Computed values

r²SCAN run on Sc2RuCu (space group No. 225) finished: number of electrons in occupied 3d states per Sc atom = 1.9, occupied Sc 3d band centre relative to E_F = -2.13 eV, number of electrons in occupied 4d states per Ru atom = 7.6, occupied Ru 4d band centre relative to E_F = -2.08 eV, number of electrons in occupied 3d states per Cu atom = 9.7, occupied Cu 3d band centre relative to E_F = -3.49 eV